DFT results

MgIn2Te3 [Cmcm, orthorhombic] by r²SCAN+rVV10 -> total magnetic moment per formula unit 0.00 μB
BaAl2O4 [R3, rhombohedral] by r²SCAN -> net magnetisation 0.00 μB per formula unit